Simulation summary

crystal & space group & method & remark & net moment per formula unit [μB] \\
\hline
trigonal S$_4$SbV & P3m1 & SCAN & another spin order may be lower & 1.07 \\